DFT results

At the r2SCAN level, NdCoSb₃ (Pbcm, no. 57) shows an energy above the convex hull of 64 meV per atom, a density of states at the Fermi level of 0.43 per eV per atom, a band-structure Sommerfeld coefficient γ_band of 5.05 mJ/(mol K²), a D_calc of 7.94 g/cc and a total moment (4f moments not included) of 0.00 μB per formula unit.